DFT results

tetragonal lithium zinc phosphate (space group I-4, no. 82) was studied in r2SCAN, where its conventional cell volume equals 164.8 Å³ and its number of formula units Z equals 2.
orthorhombic barium digermanate (space group Cmce, no. 64) was studied in PBEsol, where its cell volume V equals 779.5 Å³, its number of atoms in the cell equals 64 and its volume per atom equals 12.18 Å³.
Within r²SCANh, triclinic O24Sr8TeTi6Zr (space group P-1, no. 2) is found to have a unit cell volume of 500.0 Å³ and a number of formula units Z of 1.
orthorhombic AsLa2N2Ni4P (space group Amm2, no. 38) was studied in HSE06, where its cell volume equals 280.3 Å³ and its number of atoms in the cell equals 20.
Within r2SCAN, orthorhombic Ni6TiW (space group Pmm2, no. 25) is found to have a unit-cell volume (8 atoms) of 92.08 Å³.
Within MACE-MPA-0 (machine-learned potential), orthorhombic Cd2SSe (space group Pmn2_1, no. 31) is found to have a unit cell volume of 225.5 Å³ and a number of atoms in the cell of 8.
Within PET-OMAD-S (machine-learned potential), ZrHfC2 (space group P4/mmm) is found to have a unit-cell volume of 49.95 Å³ and a number of formula units Z of 1.
Within PBEsol, orthorhombic AgAs2Au3Ba4P2 (space group Imm2, no. 44) (remark: doubtful: it relaxed to a cell whose proportions differ from the given one's by over 8%) is found to have a unit cell volume (Z = 2) of 617.8 Å³.